Simulation summary

When Cd5SeS4 (I-4) is calculated with DFT (r2SCAN), the mean atomic volume is 26.0 Å³ per atom.